Calculated properties

We ran r2SCAN on CaYPd$_2$ [Fm$\bar{3}$m, cubic] and found that its distance to the convex hull is 24 meV atom⁻¹, its cohesion energy is 4.38 eV atom⁻¹, its density of states at the Fermi level is 0.49 per eV per atom, its band value of the electronic specific heat coefficient is 4.64 mJ/(mol K²) and its calculated density is 6.67 g/cm^3.
When RuPt$_2$AgCu$_4$ [R$\bar{3}$m, rhombohedral] is calculated with PBEsol+DMFT, the Sommerfeld coefficient is 32.496 mJ/(mol K²).
When AgTa$_2$S$_4$ [P$\bar{3}$m1, trigonal] is calculated with r²SCAN+rVV10, the distance to the convex hull is 48 meV atom⁻¹, the cohesion energy is 5.60 eV atom⁻¹, the density of states at the Fermi level is 0.32 per eV per atom, the band value of the electronic specific heat coefficient is 5.25 mJ/(mol K²), the calculated density is 7.81 g/cm^3 and the formation energy E$_f$ calculated with spin–orbit coupling (SOC) is -0.995 eV atom⁻¹.
We ran PBEsol+DMFT on Ti$_2$Cr$_2$Al$_7$Ga$_5$ [I$\bar{4}$2m, tetragonal] and found that its Sommerfeld coefficient is 182.9 mJ/(mol K²).